formula & symmetry & theory & remark & result \\
\hline
LaIr5 & P6/mmm & r²SCAN & - & elastic stiffness C11 314 GPa; elastic stiffness C12 193 GPa; elastic stiffness C13 172 GPa; elastic stiffness C33 483 GPa; elastic stiffness C44 98.3 GPa \\
CsAsF$_{4}$ & P2$_{1}$ & r²SCAN & - & elastic stiffness C44 2.7 GPa; elastic stiffness C55 5.9 GPa; elastic stiffness C66 9.4 GPa; elastic stiffness C15 2.3 GPa; elastic stiffness C25 -0.1 GPa; elastic stiffness C35 5.5 GPa \\
Ba$_{2}$B$_{2}$O$_{5}$ & P2$_{1}$/c & r²SCAN & - & elastic stiffness C44 18.7 GPa; elastic stiffness C55 29.3 GPa; elastic stiffness C66 30.0 GPa; elastic stiffness C15 11.7 GPa; elastic stiffness C25 -0.5 GPa; elastic stiffness C35 9.3 GPa \\
intermetallic YCoAl$_{3}$ & Pnma & r²SCAN & - & elastic stiffness C11 179 GPa; elastic stiffness C12 51.4 GPa; elastic stiffness C13 58.4 GPa; elastic stiffness C22 187 GPa; elastic stiffness C23 71.8 GPa; elastic stiffness C33 181 GPa \\
intermetallic Mn$_{2}$RhIr$_{6}$ & C2/m & r²SCAN & - & elastic stiffness C46 -7.9 GPa \\
intermetallic MgPtBi & F-43m & r²SCAN & - & elastic stiffness C11 134 GPa; elastic stiffness C12 71.4 GPa; elastic stiffness C44 34.2 GPa \\
Pd$_{2}$Ni$_{2}$Ti$_{2}$HfAs$_{4}$ & Pm & r²SCAN & - & elastic stiffness C46 0.5 GPa \\
gold chloride (AuCl) & I4$_{1}$/amd & r²SCAN+rVV10 & - & elastic stiffness C11 29.8 GPa; elastic stiffness C12 15.5 GPa; elastic stiffness C13 20.9 GPa; elastic stiffness C33 52.8 GPa; elastic stiffness C44 2.2 GPa; elastic stiffness C66 2.3 GPa \\
cesium molybdenum chloride (Cs$_{3}$Mo$_{2}$Cl$_{9}$) & P6$_{3}$/mmc & r²SCAN+U+rVV10 & - & elastic stiffness C11 31.5 GPa; elastic stiffness C12 11.3 GPa; elastic stiffness C13 7.6 GPa; elastic stiffness C33 28.8 GPa; elastic stiffness C44 7.0 GPa \\
lanthanum gallium chloride (La$_{10}$Ga$_{5}$Cl$_{4}$) & I4/mcm & r²SCAN+rVV10 & - & elastic stiffness C11 87.7 GPa; elastic stiffness C12 28.9 GPa; elastic stiffness C13 30.3 GPa; elastic stiffness C33 79.0 GPa; elastic stiffness C44 13.6 GPa; elastic stiffness C66 31.0 GPa \\
C11H17NO3 & P1 & r²SCAN+rVV10 & - & elastic stiffness C44 8.4 GPa; elastic stiffness C55 10.7 GPa; elastic stiffness C66 4.0 GPa; elastic stiffness C14 -2.7 GPa; elastic stiffness C15 0.2 GPa; elastic stiffness C16 -1.8 GPa \\
InCrBF$_{6}$ & P1 & r²SCAN+U & - & elastic stiffness C45 -1.9 GPa; elastic stiffness C46 0.1 GPa; elastic stiffness C56 1.7 GPa \\
hafnium titanium nickel arsenide (Hf$_{2}$TiNi$_{4}$As$_{4}$) & Pm & r²SCAN & - & elastic stiffness C11 219 GPa; elastic stiffness C12 103 GPa; elastic stiffness C13 102 GPa; elastic stiffness C22 235 GPa; elastic stiffness C23 114 GPa; elastic stiffness C33 269 GPa \\
C$_{5}$H$_{8}$N$_{4}$O$_{6}$ & P-1 & r²SCAN+rVV10 & - & elastic stiffness C45 2.8 GPa; elastic stiffness C46 -3.8 GPa; elastic stiffness C56 -1.9 GPa \\
intermetallic SrMgAuZn$_{2}$ & Imm2 & r²SCAN & - & elastic stiffness C44 28.8 GPa; elastic stiffness C55 28.5 GPa; elastic stiffness C66 24.5 GPa \\
ZnSn2F6 & P21/c & r²SCAN & - & elastic stiffness C46 2.9 GPa \\
Tutton salt Tl$_{2}$Ni(SeO$_{4}$)$_{2}$·6H$_{2}$O & - & r²SCAN+U & - & elastic stiffness C46 0.8 GPa \\
intermetallic YZr$_{2}$Cu$_{6}$ & P6/mmm & r²SCAN & - & elastic stiffness C11 190 GPa; elastic stiffness C12 115 GPa; elastic stiffness C13 85.0 GPa; elastic stiffness C33 112 GPa; elastic stiffness C44 35.2 GPa \\
AuYGeTe$_{3}$ & P2$_{1}$/m & r²SCAN+rVV10 & elastically unstable & elastic stiffness C44 24.1 GPa; elastic stiffness C55 15.3 GPa; elastic stiffness C66 -9.8 GPa; elastic stiffness C15 0.1 GPa; elastic stiffness C25 -4.7 GPa; elastic stiffness C35 1.7 GPa \\
intermetallic Ba$_{2}$CaSn$_{2}$ & C2/m & r²SCAN & - & elastic stiffness C11 30.6 GPa; elastic stiffness C12 21.6 GPa; elastic stiffness C13 17.2 GPa; elastic stiffness C22 60.2 GPa; elastic stiffness C23 16.6 GPa; elastic stiffness C33 54.3 GPa \\
intermetallic Co$_{2}$Ni$_{6}$Rh & C2/m & r²SCAN & - & elastic stiffness C46 7.7 GPa \\
intermetallic Mg$_{2}$In$_{6}$Ga & C2/m & r²SCAN & - & elastic stiffness C11 58.1 GPa; elastic stiffness C12 40.8 GPa; elastic stiffness C13 42.1 GPa; elastic stiffness C22 50.2 GPa; elastic stiffness C23 44.1 GPa; elastic stiffness C33 50.9 GPa \\
intermetallic CrPd$_{4}$Pt$_{3}$ & Immm & r²SCAN & - & elastic stiffness C44 81.4 GPa; elastic stiffness C55 93.0 GPa; elastic stiffness C66 84.9 GPa \\
intermetallic HfZr$_{2}$Sn & P4/mmm & r²SCAN & - & elastic stiffness C11 134 GPa; elastic stiffness C12 90.3 GPa; elastic stiffness C13 99.3 GPa; elastic stiffness C33 138 GPa; elastic stiffness C44 80.3 GPa; elastic stiffness C66 77.9 GPa \\
yttrium gallium silicide (YGaSi) & Imma & r²SCAN & - & elastic stiffness C44 68.0 GPa; elastic stiffness C55 61.9 GPa; elastic stiffness C66 60.4 GPa \\
intermetallic La$_{8}$CoNi$_{2}$ & C2/m & r²SCAN & - & elastic stiffness C11 37.5 GPa; elastic stiffness C12 15.3 GPa; elastic stiffness C13 18.5 GPa; elastic stiffness C22 67.1 GPa; elastic stiffness C23 18.5 GPa; elastic stiffness C33 32.5 GPa \\
intermetallic Mg$_{2}$Ni$_{3}$Sn & P6$_{3}$/mmc & r²SCAN & - & elastic stiffness C11 197 GPa; elastic stiffness C12 69.1 GPa; elastic stiffness C13 75.4 GPa; elastic stiffness C33 230 GPa; elastic stiffness C44 38.0 GPa \\
mercury beryllium sulfide (HgBeS$_{2}$) & Cm & r²SCAN & - & elastic stiffness C46 7.9 GPa \\
scandium zirconium nickel germanide (ScZr$_{2}$Ni$_{4}$Ge$_{4}$) & Immm & r²SCAN & - & elastic stiffness C11 281 GPa; elastic stiffness C12 107 GPa; elastic stiffness C13 91.8 GPa; elastic stiffness C22 248 GPa; elastic stiffness C23 87.2 GPa; elastic stiffness C33 304 GPa \\
intermetallic Y$_{3}$Pt$_{2}$ZnIn$_{3}$ & P-62m & r²SCAN & - & elastic stiffness C11 160 GPa; elastic stiffness C12 52.3 GPa; elastic stiffness C13 82.0 GPa; elastic stiffness C33 112 GPa; elastic stiffness C44 60.5 GPa \\
Dy3SnC & Pm-3m & r²SCAN & - & elastic stiffness C11 198 GPa; elastic stiffness C12 35.3 GPa; elastic stiffness C44 61.1 GPa \\
ordered AgGe$_{0.5}$Si$_{0.5}$S$_{2}$ & Pmn2$_{1}$ & r²SCAN & - & elastic stiffness C44 6.5 GPa; elastic stiffness C55 16.4 GPa; elastic stiffness C66 9.9 GPa \\